Compound & Space group & Case & Method & Remark & Result \\
\hline
ZrTe$_{2}$ (zirconium ditelluride) & Fd$\bar{3}$m & at the lattice parameters of TiTe$_{2}$ & DFT-HSE06 & - & lowest optical phonon at the zone centre (negative if imaginary) 64.37 cm⁻¹ \\
SnNa$_{2}$MgTe$_{4}$ & I$\bar{4}$ & - & DFT-HSE06 & doubtful: it relaxed to a cell whose proportions differ from the given one's by over 8% & lowest optical phonon at the zone centre (negative if imaginary) 34.32 cm⁻¹ \\
YPO4·2H2O & C2/c & holes & r2SCAN with spin–orbit coupling & The holes are so heavy that they may hop rather than move in bands, which the calculation assumes & Seebeck coefficient at 600 K (doping 1e+18 per cm³) 856 μV/K; Seebeck coefficient at 600 K (doping 1e+19 per cm³) 658 μV/K; Seebeck coefficient at 600 K (doping 1e+20 per cm³) 460 μV/K; Seebeck coefficient at 600 K (doping 1e+21 per cm³) 262 μV/K \\
SnMo$_{4}$GeC$_{2}$ & P$\bar{6}$m2 & - & optPBE-vdW & - & formation energy -0.05 eV per atom \\
SrMoF6 & P-1 & - & r2SCAN+U & - & calculated band gap 2.14 eV \\
SnIn$_{2}$ZnO$_{6}$ & R3 & - & DFT-HSE06 & - & calculated least direct gap 3.01 eV; calculated band gap with spin-orbit coupling 2.97 eV; calculated least direct gap with spin-orbit coupling 3.00 eV \\
OsZrGe (10$\bar{1}$0) surface & P$\bar{6}$2m & Zr termination above Ge & DFT-r2SCAN & - & surface energy 2.56 J/m² \\
ordered LaGe$_{1.5}$Si$_{0.5}$ & Imm2 & - & DFT-r2SCAN & - & unscreened plasma energy of free electrons 4.49 eV; least unscreened plasma energy over polarisations 4.13 eV; lowest plasmon 13.93 eV; plasmonic quality −ε1/ε2 at 633 nm 0.37; sunlight absorbed by an opaque piece 38 %; daylight through a 10 nm film 29 % \\